DFT results

At the r2SCAN meta-GGA level, γ-Ni₃₁Si₁₂ shows a free-carrier plasma energy without interband screening of 1.95 eV, a smallest principal Drude plasma energy ħω_p of 1.79 eV, a −Re(ε)/Im(ε) at a wavelength of 633 nm of 0.35, a solar absorptance αs (opaque) of 39 %, a luminous transmittance of a 10 nm thick film of 30 % and a mean imaginary part of the interband dielectric function from 800 to 2500 nm of 46.

At the r2SCAN meta-GGA level, orthorhombic Sc₂B₃C [#25] shows a free-carrier plasma energy without interband screening of 5.16 eV, a smallest principal Drude plasma energy ħω_p of 4.87 eV, a ħω of the lowest plasmon of 21.05 eV, a solar absorptance αs (opaque) of 51 %, a luminous transmittance of a 10 nm thick film of 37 % and a spectral width of the hyperbolic regime of 0.00 eV.

According to r2SCAN meta-GGA, hexagonal Ga₃CoZr₂ [#194] has a free-carrier plasma energy without interband screening of 2.63 eV, a ħω of the lowest plasmon of 16.62 eV, a solar absorptance αs (opaque) of 47 %, a luminous transmittance of a 10 nm thick film of 24 %, a spectral width of the hyperbolic regime of 0.00 eV and a mean imaginary part of the interband dielectric function from 800 to 2500 nm of 37.

According to r2SCAN meta-GGA, monoclinic AgPdLa₂ [#11] has a free-carrier plasma energy without interband screening of 3.83 eV, a smallest principal Drude plasma energy ħω_p of 3.51 eV, a ħω of the lowest plasmon of 10.76 eV, a −Re(ε)/Im(ε) at a wavelength of 633 nm of 0.31, a solar absorptance αs (opaque) of 42 % and a luminous transmittance of a 10 nm thick film of 38 %.

According to r2SCAN meta-GGA, tetragonal Ir₂MnZr [#123] has a free-carrier plasma energy without interband screening of 4.41 eV, a ħω of the lowest plasmon of 13.97 eV, a solar absorptance αs (opaque) of 45 %, a luminous transmittance of a 10 nm thick film of 15 % and a mean imaginary part of the interband dielectric function from 800 to 2500 nm of 24.

At the r2SCAN meta-GGA level, tetragonal SnIn₁₂Mg₃ [#123] shows a free-carrier plasma energy without interband screening of 7.16 eV, a smallest principal Drude plasma energy ħω_p of 6.70 eV, a ħω of the lowest plasmon of 11.38 eV, a −Re(ε)/Im(ε) at a wavelength of 633 nm of 2.9, a solar absorptance αs (opaque) of 10 % and a luminous transmittance of a 10 nm thick film of 14 %.

According to r2SCAN meta-GGA, LaSc2MgPd4 [R-3m] has a free-carrier plasma energy without interband screening of 3.35 eV, a smallest principal Drude plasma energy ħω_p of 2.74 eV, a ħω of the lowest plasmon of 10.42 eV, a −Re(ε)/Im(ε) at a wavelength of 633 nm of 0.95, a solar absorptance αs (opaque) of 36 % and a luminous transmittance of a 10 nm thick film of 43 %.

According to r2SCAN meta-GGA, Ag7Zn3Ga2 [Fmmm] has a free-carrier plasma energy without interband screening of 7.32 eV, a smallest principal Drude plasma energy ħω_p of 7.08 eV, a ħω of the lowest plasmon of 9.50 eV, a −Re(ε)/Im(ε) at a wavelength of 633 nm of 1.3, a solar absorptance αs (opaque) of 17 % and a luminous transmittance of a 10 nm thick film of 23 %.

At the r2SCAN meta-GGA level, orthorhombic IrTi₆N₄ [#63] shows a free-carrier plasma energy without interband screening of 3.28 eV, a smallest principal Drude plasma energy ħω_p of 2.66 eV, a ħω of the lowest plasmon of 11.95 eV, a −Re(ε)/Im(ε) at a wavelength of 633 nm of 0.05, a solar absorptance αs (opaque) of 41 % and a luminous transmittance of a 10 nm thick film of 24 %.

According to r2SCAN meta-GGA, orthorhombic Rh₂NiY₂ [#71] has a free-carrier plasma energy without interband screening of 3.34 eV, a smallest principal Drude plasma energy ħω_p of 2.95 eV, a ħω of the lowest plasmon of 9.64 eV, a solar absorptance αs (opaque) of 42 %, a luminous transmittance of a 10 nm thick film of 21 % and a spectral width of the hyperbolic regime of 0.00 eV.

According to r2SCAN meta-GGA, monoclinic Hf₄GeSe₅ [#12] has a free-carrier plasma energy without interband screening of 3.32 eV, a smallest principal Drude plasma energy ħω_p of 2.02 eV, a ħω of the lowest plasmon of 19.29 eV, a solar absorptance αs (opaque) of 61 %, a luminous transmittance of a 10 nm thick film of 41 % and a spectral width of the hyperbolic regime of 0.32 eV.

According to r2SCAN meta-GGA, tetragonal Al₅Ti₂Hf [#139] has a free-carrier plasma energy without interband screening of 3.95 eV, a smallest principal Drude plasma energy ħω_p of 3.20 eV, a ħω of the lowest plasmon of 16.76 eV, a −Re(ε)/Im(ε) at a wavelength of 633 nm of 0.00, a solar absorptance αs (opaque) of 43 % and a luminous transmittance of a 10 nm thick film of 20 %.

According to r2SCAN meta-GGA, tetragonal In₈RhHo₂ [#123] has a free-carrier plasma energy without interband screening of 4.94 eV, a smallest principal Drude plasma energy ħω_p of 3.65 eV, a ħω of the lowest plasmon of 12.33 eV, a −Re(ε)/Im(ε) at a wavelength of 633 nm of 0.21, a solar absorptance αs (opaque) of 34 % and a luminous transmittance of a 10 nm thick film of 16 %.

According to r2SCAN meta-GGA, tetragonal Y₂CaGeC [#123] has a free-carrier plasma energy without interband screening of 1.51 eV, a smallest principal Drude plasma energy ħω_p of 1.44 eV, a ħω of the lowest plasmon of 8.24 eV, a solar absorptance αs (opaque) of 58 %, a luminous transmittance of a 10 nm thick film of 33 % and a spectral width of the hyperbolic regime of 0.00 eV.

According to r2SCAN meta-GGA, rhombohedral MoTa₆ [#166] has a free-carrier plasma energy without interband screening of 6.59 eV, a smallest principal Drude plasma energy ħω_p of 6.36 eV, a ħω of the lowest plasmon of 22.55 eV, a −Re(ε)/Im(ε) at a wavelength of 633 nm of 0.05, a solar absorptance αs (opaque) of 33 % and a luminous transmittance of a 10 nm thick film of 30 %.

According to r2SCAN meta-GGA, tetragonal Zn₂Ag₂Mg [#127] has a free-carrier plasma energy without interband screening of 5.87 eV, a smallest principal Drude plasma energy ħω_p of 5.71 eV, a ħω of the lowest plasmon of 10.77 eV, a −Re(ε)/Im(ε) at a wavelength of 633 nm of 0.51, a solar absorptance αs (opaque) of 26 % and a luminous transmittance of a 10 nm thick film of 14 %.